{"formula": "Mn2Ge", "sg": "P63/mmc", "xc": "r²SCAN", "slope of ln(magnetic moment) vs. ln(volume)": 0.73, "bulk modulus −V(∂P/∂V) [GPa]": 84.4}
{"formula": "GdAgS2", "sg": "P41212", "xc": "r²SCAN", "slope of ln(magnetic moment) vs. ln(volume)": 0.02, "bulk modulus −V(∂P/∂V) [GPa]": 46.4}
{"formula": "cubic Zr-Fe-Zn compound ZrFe4Zn", "sg": "F-43m, #216", "xc": "r²SCAN", "slope of ln(magnetic moment) vs. ln(volume)": 1.22}
{"formula": "hexagonal ordered Cr2In0.5Ga0.5C", "sg": "P-6m2, #187", "xc": "r²SCAN", "slope of ln(magnetic moment) vs. ln(volume)": 1.34, "bulk modulus −V(∂P/∂V) [GPa]": 124}
{"formula": "ScFeGa5", "sg": "P4/mmm", "xc": "r²SCAN", "slope of ln(magnetic moment) vs. ln(volume)": 1.61, "bulk modulus −V(∂P/∂V) [GPa]": 90.4}
{"formula": "tetragonal La-Mn-In compound La2MnIn8", "sg": "P4/mmm, #123", "xc": "r²SCAN", "slope of ln(magnetic moment) vs. ln(volume)": 0.53, "bulk modulus −V(∂P/∂V) [GPa]": 53.5}
{"formula": "W2Mn3Fe", "sg": "P63/mmc", "xc": "r²SCAN", "slope of ln(magnetic moment) vs. ln(volume)": 2.31, "bulk modulus −V(∂P/∂V) [GPa]": 177}
{"formula": "tetragonal Lu5Sn3O (lutetium tin oxide)", "sg": "I4/mcm, #140", "xc": "r²SCAN", "slope of ln(magnetic moment) vs. ln(volume)": -0.35, "bulk modulus −V(∂P/∂V) [GPa]": 75.3}
{"formula": "tetragonal La-Rh compound La4Rh", "sg": "I4_1/amd, #141", "xc": "r²SCAN", "slope of ln(magnetic moment) vs. ln(volume)": 3.00, "bulk modulus −V(∂P/∂V) [GPa]": 33.3}
{"formula": "orthorhombic Sc-Zr compound Sc5Zr3", "sg": "Pmn2_1, #31", "xc": "r²SCAN", "slope of ln(magnetic moment) vs. ln(volume)": 0.93, "bulk modulus −V(∂P/∂V) [GPa]": 69.1}
{"formula": "YSc2S2", "sg": "R-3m", "xc": "r²SCAN", "slope of ln(magnetic moment) vs. ln(volume)": -1.58, "bulk modulus −V(∂P/∂V) [GPa]": 82.6}
{"formula": "orthorhombic Fe-Rh-Al compound FeRh2Al8", "sg": "Immm, #71", "xc": "r²SCAN", "slope of ln(magnetic moment) vs. ln(volume)": 1.81, "bulk modulus −V(∂P/∂V) [GPa]": 134}
{"formula": "tetragonal Zr4Cr4Si7 (zirconium chromium silicide)", "sg": "I4/mmm, #139", "xc": "r²SCAN", "slope of ln(magnetic moment) vs. ln(volume)": 2.88, "bulk modulus −V(∂P/∂V) [GPa]": 135}
{"formula": "triclinic Ca2MnTaO6 (calcium manganese tantalum oxide)", "sg": "P-1, #2", "xc": "r2SCAN+U", "slope of ln(magnetic moment) vs. ln(volume)": 0.24, "bulk modulus −V(∂P/∂V) [GPa]": 162}
{"formula": "tetragonal Fe-Co compound FeCo3", "sg": "I4/mmm, #139", "xc": "r²SCAN", "slope of ln(magnetic moment) vs. ln(volume)": 0.54, "bulk modulus −V(∂P/∂V) [GPa]": 198}
{"formula": "tetragonal Mn-Rh-Pd compound Mn2RhPd9", "sg": "P4/mmm, #123", "xc": "r²SCAN", "slope of ln(magnetic moment) vs. ln(volume)": 0.52, "bulk modulus −V(∂P/∂V) [GPa]": 173}
{"formula": "VCrGaN", "sg": "P-3m1", "xc": "r²SCAN", "slope of ln(magnetic moment) vs. ln(volume)": 1.97, "bulk modulus −V(∂P/∂V) [GPa]": 148}
{"formula": "monoclinic GaVF4 (gallium vanadium fluoride)", "sg": "C2/c, #15", "xc": "r2SCAN+U", "slope of ln(magnetic moment) vs. ln(volume)": -0.02, "bulk modulus −V(∂P/∂V) [GPa]": 36.2}
{"formula": "cubic Mn-Al compound Mn5Al8", "sg": "I-43m, #217", "xc": "r²SCAN", "slope of ln(magnetic moment) vs. ln(volume)": 1.04, "bulk modulus −V(∂P/∂V) [GPa]": 104}
{"formula": "Sr5Si2Bi", "sg": "I4/mcm", "xc": "r²SCAN", "slope of ln(magnetic moment) vs. ln(volume)": -0.32, "bulk modulus −V(∂P/∂V) [GPa]": 33.7}
{"formula": "cubic Ta-Mn-Pt compound TaMn4Pt", "sg": "F-43m, #216", "xc": "r²SCAN", "slope of ln(magnetic moment) vs. ln(volume)": 1.94, "bulk modulus −V(∂P/∂V) [GPa]": 118}
{"formula": "Ti4FeIr3", "sg": "I4/mmm", "xc": "r²SCAN", "slope of ln(magnetic moment) vs. ln(volume)": 1.81, "bulk modulus −V(∂P/∂V) [GPa]": 217}
{"formula": "monoclinic Ba2Fe2Si2C", "sg": "C2/m, #12", "xc": "r²SCAN", "slope of ln(magnetic moment) vs. ln(volume)": 1.91, "bulk modulus −V(∂P/∂V) [GPa]": 43.1}
{"formula": "orthorhombic Nb-Mn-Ni-Pt compound NbMnNiPt", "sg": "Pmmm, #47", "xc": "r²SCAN", "slope of ln(magnetic moment) vs. ln(volume)": 1.37, "bulk modulus −V(∂P/∂V) [GPa]": 190}